Formula	Symmetry	Case	Method	Remark	Result
CaBr2·6H2O	P321	N on O's site, site 3e at 0.3 0 0	r2SCAN+rVV10 with HSE06 band edges	-	E_ZPL (electron capture, initial charge 0) 3.80 eV; Franck-Condon shift d_FC for capture of an electron by a center of charge 0 2.59 eV; emission peak energy for radiative electron capture in charge state 0 1.21 eV; photoluminescence linewidth at 300 K for recombination of a conduction-band electron with the defect in charge state 0 0.98 eV
Ca3Ga2P4	C2/c	Ga vacancy	r2SCAN with HSE06 band edges	further charges may be stable	E_ZPL (electron capture, initial charge -1) 0.87 eV; Franck-Condon shift d_FC for capture of an electron by a center of charge -1 0.76 eV; average phonon energy for electron capture in charge state -1 19 meV; S (Huang–Rhys, lower bound) for e⁻ capture at q = -1 40.8; classical barrier height E_b for radiationless electron capture at defect charge -1 0.00 eV
Mg6O8Ti	Fm-3m, #225	Ti self-interstitial (Ti_i)	r2SCAN with HSE06 band edges	-	ZPL for capture of a valence-band hole (initial charge state +3) 3.72 eV; reorganization energy for hole capture by the q = +3 defect 1.99 eV; average phonon energy for hole capture in charge state +3 75 meV; Huang–Rhys factor S (lower bound, hole capture, q = +3) 26.5; classical activation barrier to radiationless hole capture at a centre of charge +3 0.38 eV; peak emission energy E_em for hole capture at charge +3 (if radiative) 1.73 eV
wurtzite CdSe	P63mc, #186	Ta at the Cd position (TaCd)	HSE06 hybrid DFT	further charges may be stable	E_ZPL (electron capture, initial charge +3) 0.91 eV; Franck-Condon shift d_FC for capture of an electron by a center of charge +3 0.28 eV; average phonon energy for electron capture in charge state +3 23 meV; S (Huang–Rhys, lower bound) for e⁻ capture at q = +3 12.2; classical barrier height E_b for radiationless electron capture at defect charge +3 0.35 eV; emission peak energy for radiative electron capture in charge state +3 0.63 eV
CdMg2Te3	Cc, #9	Te vacancy (VTe), site 4a at 0.37 0.09 0.12	r2SCAN+rVV10 with HSE06 band edges	further charges may be stable	ZPL for capture of a valence-band hole (initial charge state +1) 1.63 eV; reorganization energy for hole capture by the q = +1 defect 1.25 eV; average phonon energy for hole capture in charge state +1 9 meV; Huang–Rhys factor S (lower bound, hole capture, q = +1) 131.8; classical activation barrier to radiationless hole capture at a centre of charge +1 0.03 eV
PtS2	R-3m	interstitial H	r2SCAN+rVV10 with HSE06 band edges	-	ZPL for capture of a valence-band hole (initial charge state 0) 1.08 eV; reorganization energy for hole capture by the q = 0 defect 0.66 eV; average phonon energy for hole capture in charge state 0 20 meV; Huang–Rhys factor S (lower bound, hole capture, q = 0) 33.9; classical activation barrier to radiationless hole capture at a centre of charge 0 0.07 eV
CsSe3Te	P21/c, #14	F at the Se position (FSe), site 4e at 0.12 0.6 0.47	r2SCAN+rVV10 with HSE06 band edges	further charges may be stable	E_ZPL (electron capture, initial charge 0) 0.75 eV; Franck-Condon shift d_FC for capture of an electron by a center of charge 0 0.13 eV; emission peak energy for radiative electron capture in charge state 0 0.62 eV; photoluminescence linewidth at 300 K for recombination of a conduction-band electron with the defect in charge state 0 0.19 eV
O4WZn2	C2/c, #15	antisite Zn on the W sublattice (ZnW)	r2SCAN with HSE06 band edges	further charges may be stable	ZPL for capture of a valence-band hole (initial charge state -2) 1.19 eV; reorganization energy for hole capture by the q = -2 defect 0.36 eV; average phonon energy for hole capture in charge state -2 39 meV; Huang–Rhys factor S (lower bound, hole capture, q = -2) 9.2; classical activation barrier to radiationless hole capture at a centre of charge -2 0.48 eV; peak emission energy E_em for hole capture at charge -2 (if radiative) 0.83 eV
Li8PbO6	R-3	Li vacancy, site 18f at 0.02 0.37 0.88	r2SCAN with HSE06 band edges	further charges may be stable	E_ZPL (electron capture, initial charge 0) 2.94 eV; Franck-Condon shift d_FC for capture of an electron by a center of charge 0 1.20 eV; average phonon energy for electron capture in charge state 0 62 meV; S (Huang–Rhys, lower bound) for e⁻ capture at q = 0 19.4; classical barrier height E_b for radiationless electron capture at defect charge 0 0.63 eV; emission peak energy for radiative electron capture in charge state 0 1.74 eV
GeO4Sn	I41md, #109	Al at the Sn position (AlSn)	r2SCAN with HSE06 band edges	further charges may be stable	E_ZPL (electron capture, initial charge 0) 2.13 eV; Franck-Condon shift d_FC for capture of an electron by a center of charge 0 1.04 eV; average phonon energy for electron capture in charge state 0 64 meV; S (Huang–Rhys, lower bound) for e⁻ capture at q = 0 16.2; classical barrier height E_b for radiationless electron capture at defect charge 0 0.29 eV; emission peak energy for radiative electron capture in charge state 0 1.09 eV
Bi2O6W	Pca21, #29	Bi vacancy (VBi), site 4a at 0.02 0.08 0	r2SCAN with HSE06 band edges	-	ZPL for capture of a valence-band hole (initial charge state 0) 1.68 eV; classical activation barrier to radiationless hole capture at a centre of charge 0 0.07 eV
O9Te2V2	P21/c, #14	vanadium self-interstitial	r2SCAN with HSE06 band edges	further charges may be stable	E_ZPL (electron capture, initial charge +5) 1.74 eV; Franck-Condon shift d_FC for capture of an electron by a center of charge +5 0.56 eV; average phonon energy for electron capture in charge state +5 53 meV; S (Huang–Rhys, lower bound) for e⁻ capture at q = +5 10.5; classical barrier height E_b for radiationless electron capture at defect charge +5 0.63 eV; emission peak energy for radiative electron capture in charge state +5 1.18 eV
GeO6SrTe	P312, #149	O self-interstitial (O_i)	r2SCAN with HSE06 band edges	-	E_ZPL (electron capture, initial charge +1) 3.34 eV; Franck-Condon shift d_FC for capture of an electron by a center of charge +1 1.47 eV; average phonon energy for electron capture in charge state +1 84 meV; S (Huang–Rhys, lower bound) for e⁻ capture at q = +1 17.5; classical barrier height E_b for radiationless electron capture at defect charge +1 0.60 eV; emission peak energy for radiative electron capture in charge state +1 1.88 eV
MgNa6S4	P63mc, #186	antisite Na on the Mg sublattice (NaMg)	r2SCAN with HSE06 band edges	-	E_ZPL (electron capture, initial charge 0) 2.43 eV; Franck-Condon shift d_FC for capture of an electron by a center of charge 0 0.72 eV; average phonon energy for electron capture in charge state 0 26 meV; S (Huang–Rhys, lower bound) for e⁻ capture at q = 0 27.6; classical barrier height E_b for radiationless electron capture at defect charge 0 1.02 eV; emission peak energy for radiative electron capture in charge state 0 1.71 eV
AsCa8I4P3	R-3m, #166	C at the As position (CAs)	r2SCAN+rVV10 with HSE06 band edges	-	E_ZPL (electron capture, initial charge 0) 1.15 eV; Franck-Condon shift d_FC for capture of an electron by a center of charge 0 0.43 eV; average phonon energy for electron capture in charge state 0 29 meV; S (Huang–Rhys, lower bound) for e⁻ capture at q = 0 14.8; classical barrier height E_b for radiationless electron capture at defect charge 0 0.31 eV; emission peak energy for radiative electron capture in charge state 0 0.72 eV
Cs3LiO16Ti7	P1, #1	antisite Ti on the Li sublattice (TiLi)	r2SCAN with HSE06 band edges	further charges may be stable	ZPL for capture of a valence-band hole (initial charge state +2) 3.64 eV; reorganization energy for hole capture by the q = +2 defect 0.92 eV; average phonon energy for hole capture in charge state +2 82 meV; Huang–Rhys factor S (lower bound, hole capture, q = +2) 11.2; classical activation barrier to radiationless hole capture at a centre of charge +2 2.02 eV; peak emission energy E_em for hole capture at charge +2 (if radiative) 2.73 eV
Cd4S5Zn	R3m, #160	Cr at the Zn position (CrZn)	r2SCAN with HSE06 band edges	further charges may be stable	E_ZPL (electron capture, initial charge +1) 1.26 eV; Franck-Condon shift d_FC for capture of an electron by a center of charge +1 0.47 eV; average phonon energy for electron capture in charge state +1 30 meV; S (Huang–Rhys, lower bound) for e⁻ capture at q = +1 15.9; classical barrier height E_b for radiationless electron capture at defect charge +1 0.32 eV; emission peak energy for radiative electron capture in charge state +1 0.78 eV
B5NaO9Pb	P21/c, #14	N at the O position (NO), site 4e at 0.43 0.63 0.73	r2SCAN with HSE06 band edges	-	E_ZPL (electron capture, initial charge 0) 4.31 eV; Franck-Condon shift d_FC for capture of an electron by a center of charge 0 1.19 eV; average phonon energy for electron capture in charge state 0 99 meV; classical barrier height E_b for radiationless electron capture at defect charge 0 2.05 eV; emission peak energy for radiative electron capture in charge state 0 3.12 eV; photoluminescence linewidth at 300 K for recombination of a conduction-band electron with the defect in charge state 0 0.83 eV
Ca6K2O15Si4	P2/c, #13	antisite K on the Ca sublattice (KCa), site 2e at 0 0.7 0.25	r2SCAN with HSE06 band edges	further charges may be stable	E_ZPL (electron capture, initial charge 0) 5.26 eV; Franck-Condon shift d_FC for capture of an electron by a center of charge 0 1.36 eV; average phonon energy for electron capture in charge state 0 67 meV; S (Huang–Rhys, lower bound) for e⁻ capture at q = 0 20.2; classical barrier height E_b for radiationless electron capture at defect charge 0 2.78 eV; emission peak energy for radiative electron capture in charge state 0 3.89 eV
As3Ga5S3	Pmm2, #25	Ga vacancy (VGa), site 1a at 0 0 0	r2SCAN with HSE06 band edges	-	ZPL for capture of a valence-band hole (initial charge state 0) 0.92 eV; reorganization energy for hole capture by the q = 0 defect 0.71 eV; average phonon energy for hole capture in charge state 0 19 meV; Huang–Rhys factor S (lower bound, hole capture, q = 0) 37.4; classical activation barrier to radiationless hole capture at a centre of charge 0 0.02 eV
CN4Si2	Aea2, #41	Mo interstitial (Mo_i)	r2SCAN with HSE06 band edges	-	E_ZPL (electron capture, initial charge +1) 3.64 eV; Franck-Condon shift d_FC for capture of an electron by a center of charge +1 1.21 eV; average phonon energy for electron capture in charge state +1 65 meV; S (Huang–Rhys, lower bound) for e⁻ capture at q = +1 18.4; classical barrier height E_b for radiationless electron capture at defect charge +1 1.23 eV; emission peak energy for radiative electron capture in charge state +1 2.43 eV
InO3Y	P63cm, #185	N at the O position (NO), site 4b at 1/3 2/3 0.24	r2SCAN with HSE06 band edges	-	ZPL for capture of a valence-band hole (initial charge state -1) 1.96 eV; reorganization energy for hole capture by the q = -1 defect 0.98 eV; average phonon energy for hole capture in charge state -1 40 meV; Huang–Rhys factor S (lower bound, hole capture, q = -1) 24.5; classical activation barrier to radiationless hole capture at a centre of charge -1 0.25 eV; peak emission energy E_em for hole capture at charge -1 (if radiative) 0.98 eV
Na8Ga2O7	P21/c	Co on Ga's site, site 4e at 0.19 0.72 0.15	r2SCAN with HSE06 band edges	-	E_ZPL (electron capture, initial charge +1) 2.14 eV; Franck-Condon shift d_FC for capture of an electron by a center of charge +1 1.00 eV; average phonon energy for electron capture in charge state +1 63 meV; S (Huang–Rhys, lower bound) for e⁻ capture at q = +1 15.8; emission peak energy for radiative electron capture in charge state +1 1.14 eV
InO6Sr2Ta	C2/m, #12	Ta vacancy (VTa)	r2SCAN with HSE06 band edges	further charges may be stable	E_ZPL (electron capture, initial charge -4) 3.31 eV; Franck-Condon shift d_FC for capture of an electron by a center of charge -4 1.06 eV; average phonon energy for electron capture in charge state -4 51 meV; classical barrier height E_b for radiationless electron capture at defect charge -4 1.20 eV; emission peak energy for radiative electron capture in charge state -4 2.25 eV; photoluminescence linewidth at 300 K for recombination of a conduction-band electron with the defect in charge state -4 0.63 eV